Computed values

crystal & space group & theory & remark & result \\
\hline
orthorhombic PdSi(101) on top of cubic CaO(100) & - & r2SCAN+rVV10 with HSE06 band edges & this method failed a lab check: a barrier's change between two metals on one substrate & electron barrier 2.62 eV; hole barrier 2.69 eV \\
Rb5P2Br2 & Cmce, orthorhombic & r2SCAN+rVV10 & - & energy above hull 16 meV/atom; cohesive energy 2.71 eV/atom; density 3.36 g/cm³ \\